We ran r²SCAN+rVV10 on demicheleite-(Br) (BiSBr) [Pnma, No. 62] and found that its conventional cell volume is 328.4 Å³, its number of formula units Z is 4 and its volume per atom is 27.37 Å³.
We ran r2SCAN on MgNb3C3 [I4132, No. 214] and found that its unit cell volume is 719.6 Å³ and its number of atoms in the cell is 56.
We ran LDA on NiCu2Zn3 [P4/mmm, No. 123] and found that its volume of the conventional unit cell (6 atoms) is 68.78 Å³ and its volume per atom is 11.46 Å³.
We ran PBEsol on Ba2OHI [C2/m, No. 12] and found that its volume of the unit cell (Z = 4) is 548.8 Å³ and its volume per atom is 27.44 Å³.